orthorhombic Fe14GaGe (Cmmm), (110) slab, terminated by 4 Fe, with Fe3Ge beneath | r²SCAN | electron work function 3.92 eV
rhombohedral PbBi2S4 (R-3m) | r²SCAN | electron effective mass m* 0.24 m_0
Cs3Ti2S2Br7 (Cmcm) | r2SCAN with independent particles and HSE06's gap | spread of the absorption onset energy E_onset between polarisations 0.31 eV | high-frequency dielectric constant ε∞ in the independent-particle approximation 4.31 | theoretical maximum solar cell efficiency for a film 500 nm thick 12.8 % | absorption coefficient at 589 nm 0.00 per μm
tetragonal YPd5Si (P4/mmm) | WC | density of states N(E) averaged over approximately EF ± 0.2 eV 0.148 states/eV per atom
rhombohedral NaLuBi2O6 (R3) | PBEsol (remark: doubtful) | low-frequency dielectric constant 22.0
monoclinic KGaCr2O8 (C2/m) | r²SCAN | shear modulus 21.7 GPa | modulus of elasticity in tension 53.7 GPa | Poisson's ratio σ 0.24 | D_calc 3.19 g/cm^3 | modulus of hydrostatic compression 26.8 GPa | universal anisotropy index A^U 1.8
CuAuAl2Te4 (I-4) | r2SCAN+rVV10 | upper limit of the phonon spectrum 333 1/cm | highest zone-center longitudinal optical phonon frequency 329 1/cm | mean vibrational frequency 150 1/cm | Debye temp. (from avg. phonon frequency) 289 K | largest frequency gap in the phonon band structure 115 1/cm | zero-point energy (ZPE) 28.0 meV per atom
amorphous MgAl2O4, Si on Al's site | HSE06 (remark: this method missed its lab check; a learned potential made the glass; only 2 of 6 sites gave a value) | standard deviation over sites of the vertical charge transition level above the VBM, charge 0 to +1 0.45 eV
monoclinic BaGa2Ge2O8 (P2_1/c) | r²SCAN | number of electrons in occupied 5p states per Ba atom 5.9 | barycentre of the filled part of the Ba 5p band referenced to the valence band edge Ev -9.77 eV | number of electrons in occupied 4s states per Ga atom 0.5 | barycentre of the filled part of the Ga 4s band referenced to the valence band edge Ev -5.37 eV | number of electrons in occupied 4p states per Ga atom 0.8 | barycentre of the filled part of the Ga 4p band referenced to the valence band edge Ev -2.90 eV
monoclinic Li3ScRh2O6 (C2/m) | r²SCAN | 46 component of the elastic stiffness tensor in Voigt notation 12.6 GPa
NaZn2GaO4 (I-42m) | r²SCAN | volume per atom 12.3 Å³/atom
triclinic In6AlP5Sb2 (P1), germanium-for-antimony substitution (Ge_{Sb}) (site 1 of 2), 1 in 4 | HSE06 (remark: doubtful: it includes the strain energy of another functional's geometry) | substitutional energy 0.89 eV
cubic LiScAgIn (F-43m) | r²SCAN | interband contribution to ε2 at 3 eV 17 | interband contribution to ε2 at 5 eV 9.3
D023-ZrGa3 | r²SCAN | Zr-site Vzz 0.08 ×10²¹ V/m² | Zr-site field-gradient asymmetry parameter 0.00 | absolute value of the nuclear quadrupole coupling constant of zirconium 0.319 MHz | position of the highest-frequency peak in the zirconium NQR spectrum 0.096 MHz
cubic AuAs2 (Pa-3) | r²SCAN | electronic density of states N(EF) with SO coupling 0.46 per eV per atom
CsPuVS4 (P21/m) | r2SCAN+rVV10 | formation enthalpy -1.57 eV per atom